DFT results

Formula	Symmetry	Method	Remark	Result	experiment
La₂W₂O₉	P1̄, no. 2	DFT-r2SCAN	-	high-frequency dielectric constant 4.54; ε_ionic 19.9; refraction index 2.13; birefringence Δn 0.174; sub-bandgap reflectance 0.131; optical polarizability 22.7 Å³ per formula unit	-
Ba3WO6	Fm-3m	DFT-r2SCAN	has imaginary modes	high-frequency dielectric constant 4.19; refraction index 2.05; birefringence Δn 0.000; sub-bandgap reflectance 0.118; optical polarizability 21.3 Å³ per formula unit; highest polar longitudinal optical phonon frequency 722 cm⁻¹	-
Gd3Al5O12	Ia-3d	DFT-PBEsol	-	high-frequency dielectric constant 3.87; ε_ionic 8.58; refraction index 1.97; birefringence Δn 0.000; sub-bandgap reflectance 0.106; optical polarizability 25.7 Å³ per formula unit	-
As₂SeS₂	P2₁/c, no. 14	DFT-HSE06	-	high-frequency dielectric constant 7.75; refraction index 2.78; birefringence Δn 0.562; sub-bandgap reflectance 0.222; optical polarizability 19.9 Å³ per formula unit	As2SeS2 (amorphous): refractive index = 2.55 (at 1550 nm)
Sr₂LaInTe₄	P2/m, no. 10	r2SCAN and r2SCAN+rVV10	-	high-frequency dielectric constant 7.67; ε_ionic 8.19; refraction index 2.77; birefringence Δn 0.213; sub-bandgap reflectance 0.220; optical polarizability 48.1 Å³ per formula unit	-
Al2GeO4(OH)2	C2/c	DFT-r2SCAN	-	high-frequency dielectric constant 2.95; ε_ionic 4.68; refraction index 1.72; birefringence Δn 0.031; sub-bandgap reflectance 0.070; optical polarizability 9.22 Å³ per formula unit	-
monoclinic Sr₂MnMoO₆	-	DFT-HSE06	-	high-frequency dielectric constant 4.81; refraction index 2.19; birefringence Δn 0.008; sub-bandgap reflectance 0.140; optical polarizability 17.2 Å³ per formula unit	-
La₂O(CN₂)₂	C2/c, no. 15	DFT-HSE06	-	high-frequency dielectric constant 4.12; refraction index 2.03; birefringence Δn 0.275; sub-bandgap reflectance 0.115; optical polarizability 15.2 Å³ per formula unit	-
thallium tetrachloroaurate	C2/c, no. 15	DFT-HSE06	-	high-frequency dielectric constant 3.91; refraction index 1.98; birefringence Δn 0.147; sub-bandgap reflectance 0.108; optical polarizability 19.1 Å³ per formula unit	-
Ca3MgO4	Cmmm	DFT-HSE06	-	high-frequency dielectric constant 3.33; refraction index 1.83; birefringence Δn 0.002; sub-bandgap reflectance 0.085; optical polarizability 10.6 Å³ per formula unit	-
LAMOX	P1, no. 1	DFT-r2SCAN	-	high-frequency dielectric constant 4.28; ε_ionic 16.3; refraction index 2.07; birefringence Δn 0.097; sub-bandgap reflectance 0.121; optical polarizability 23.4 Å³ per formula unit	-
V₇SbO₂₀	P1, no. 1	DFT-r2SCAN	-	high-frequency dielectric constant 7.16	-
aluminum monotelluride	R3m, no. 160	DFT-HSE06	-	high-frequency dielectric constant 7.04; refraction index 2.65; birefringence Δn 0.355; sub-bandgap reflectance 0.205; optical polarizability 9.98 Å³ per formula unit	-
ScTaIr₂Sb₂	Pmn2₁, no. 31	DFT-HSE06	-	high-frequency dielectric constant 13.9; refraction index 3.73; birefringence Δn 0.006; sub-bandgap reflectance 0.334; optical polarizability 23.6 Å³ per formula unit	-
YBr3	R-3	DFT-HSE06	-	high-frequency dielectric constant 3.24; refraction index 1.80; birefringence Δn 0.080; sub-bandgap reflectance 0.082; optical polarizability 14.0 Å³ per formula unit	-
Ca4Zn3F14	P-62m	DFT-r2SCAN	has imaginary modes	high-frequency dielectric constant 2.37; ε_ionic 11.8; refraction index 1.54; birefringence Δn 0.010; sub-bandgap reflectance 0.045; optical polarizability 18.7 Å³ per formula unit	-
Zn₂V₃O₈	R3̄m, no. 166	DFT-HSE06	-	high-frequency dielectric constant 5.31; refraction index 2.31; birefringence Δn 0.523; sub-bandgap reflectance 0.156; optical polarizability 19.9 Å³ per formula unit	-
Ga₈O₅(BO₄)(BO₃)₃	Cm, no. 8	DFT-HSE06	-	high-frequency dielectric constant 2.90; refraction index 1.70; birefringence Δn 0.066; sub-bandgap reflectance 0.068; optical polarizability 31.4 Å³ per formula unit	-
ZrTe₃O₈	Ia3̄, no. 206	DFT-r2SCAN	-	high-frequency dielectric constant 4.35	-
Zr(TeO₃)₂	P2₁/c, no. 14	DFT-r2SCAN	-	high-frequency dielectric constant 3.72; lowest zone-center optical phonon frequency -1 cm⁻¹; top of the phonon spectrum at Γ with the LO–TO correction applied 875 cm⁻¹	-
CaAl₂SiN₄	Pmn2₁, no. 31	DFT-HSE06	-	high-frequency dielectric constant 4.29; refraction index 2.07; birefringence Δn 0.018; sub-bandgap reflectance 0.122; optical polarizability 11.4 Å³ per formula unit	-
Cs2Pd3S4	Fmmm	r2SCAN and r2SCAN+rVV10	-	high-frequency dielectric constant 6.04; ε_ionic 2.60; refraction index 2.46; birefringence Δn 0.535; sub-bandgap reflectance 0.178; optical polarizability 34.9 Å³ per formula unit	-
Hg₈Mo₃O₁₃	P1̄, no. 2	DFT-r2SCAN	-	high-frequency dielectric constant 6.56	-
SnWO4	Ama2	r2SCANh	-	high-frequency dielectric constant 6.09; lowest zone-center optical phonon frequency 46 cm⁻¹; top of the phonon spectrum at Γ with the LO–TO correction applied 946 cm⁻¹	-
CsCl-type strontium telluride	Pm3̄m, no. 221	DFT-HSE06	-	high-frequency dielectric constant 6.78; refraction index 2.60; birefringence Δn 0.000; sub-bandgap reflectance 0.198; optical polarizability 10.5 Å³ per formula unit	SrTe (Fm-3m): refractive index = 2.46 (at 535 nm)
SnGe₂Si	I4̄2d, no. 122	DFT-r2SCAN	-	high-frequency dielectric constant 16.2; ε_ionic 0.34; refraction index 4.02; birefringence Δn 0.029; sub-bandgap reflectance 0.362; optical polarizability 19.6 Å³ per formula unit	-
yttrium trihydride	P3̄c1, no. 165	DFT-HSE06	-	high-frequency dielectric constant 6.49; refraction index 2.55; birefringence Δn 0.070; sub-bandgap reflectance 0.190; optical polarizability 5.91 Å³ per formula unit	-
Li4TeO5	P-1	DFT-HSE06	-	high-frequency dielectric constant 3.13; refraction index 1.77; birefringence Δn 0.077; sub-bandgap reflectance 0.077; optical polarizability 9.03 Å³ per formula unit	-
Sr2GaAlS5	Cmc21	DFT-HSE06	-	high-frequency dielectric constant 5.03; refraction index 2.24; birefringence Δn 0.078; sub-bandgap reflectance 0.147; optical polarizability 27.4 Å³ per formula unit	-
LaAg2BiS4	P2/m	DFT-HSE06	-	high-frequency dielectric constant 9.48; refraction index 3.08; birefringence Δn 0.349; sub-bandgap reflectance 0.260; optical polarizability 32.3 Å³ per formula unit	-
Rb2Se2O7	C2/c	DFT-r2SCAN	-	high-frequency dielectric constant 2.46; ε_ionic 3.33; refraction index 1.57; birefringence Δn 0.060; sub-bandgap reflectance 0.049; optical polarizability 15.7 Å³ per formula unit	-
BeAl₂GeN₄	I4̄, no. 82	DFT-r2SCAN	-	high-frequency dielectric constant 4.56; lowest zone-center optical phonon frequency 305 cm⁻¹; top of the phonon spectrum at Γ with the LO–TO correction applied 912 cm⁻¹; mean polar phonon frequency 611 cm⁻¹	-